CaB$_2$GeO$_6$ in R$\bar{3}$ was studied in r2SCAN, where its elastic stiffness constant C$_{33}$ equals 163.9 GPa, its elastic stiffness constant C$_{44}$ equals 54.61 GPa, its ν$_H$ equals 0.276, its isotropic aggregate V$_P$ equals 8.001 km s⁻¹, its transverse elastic wave velocity in the polycrystal equals 4.452 km s⁻¹ and its elastic-constant Debye temperature T$_D$ equals 683.9 K.

Within r²SCAN+U, LiMnPaO$_5$ in C2/c is found to have a N$_v$ at 300 K of 6.7e+19 cm^-3, a VB1–VB2 splitting in the spin channel of the VBM of 0.23 eV and an absolute energy difference between the majority- and minority-spin VBMs of 0.32 eV.

SnS$_2$O$_8$ in C2/m (P = 3 GPa) was studied in r²SCAN+rVV10, where its lattice parameter along the a axis equals 9.412 Å, its cell parameter along the b axis equals 5.837 Å, its c equals 4.729 Å, its density equals 4.065 g/cm^3, its average nearest-neighbor distance equals 1.524 Å and its shortest O–neighbor distance in the first coordination shell equals 1.416 Å.

Within HSE06, the Mg$_2$VN$_3$(20$\bar{1}$) surface in C2/c (top layer Mg$_2$VN$_3$, then Mg$_2$VN$_3$, from the bulk band edges) is found to have a surface ionization energy of 4.82 eV.

KNa3Pa2Se6 in C2/m was studied in r²SCAN+rVV10, where its energy above hull (E$_{hull}$) equals 60 meV atom⁻¹, its cohesive energy (E$_{coh}$) equals 4.40 eV atom⁻¹, its density equals 5.26 g/cm^3 and its E$_{form}$ (SOC) equals -1.539 eV atom⁻¹.

Within r2SCAN, RuPdPt$_2$ in P4/mmm is found to have a bulk elastic modulus of 258 GPa.

Within PBEsol, Rb$_2$NaInI$_4$ in P2/m is found to have an electron effective mass of 0.49 m0.

Within BEEF-vdW, CdI2-type SiS$_2$ (+1% strain along the [11$\bar{2}$0] axis, no transverse cell relaxation) is found to have a min. optical phonon freq. at Γ (imag. as negative) of 223.3 cm-1.

Within r2SCAN, the CaCuRhO$_4$(101) surface in Imma (top layer a half-occupied layer of Cu, then Ca) is found to have a shift of the outer Cu atoms toward the vacuum, relative to the slab midplane of -0.60 Å.

BaZnPb$_2$ in I4/mmm (+1.5% strain along the [110] axis, no transverse cell relaxation) was studied in SOGGA11, where its calculated band gap equals 0.00 eV.

Within HSE06, the Hg$_2$BeTe$_3$(100) surface in Cmc2$_1$ (top layer Hg, then Te, from the bulk band edges) is found to have a conduction band minimum below the vacuum level of 4.05 eV.

Conduction electrons in La$_2$MgO$_4$ in I4/mmm was studied in r²SCAN + SOC, where its S (900 K, doping 1e+18 cm⁻³) equals -566 μV/K, its S (900 K, doping 1e+19 cm⁻³) equals -369 μV/K and its S (900 K, doping 1e+20 cm⁻³) equals -182 μV/K.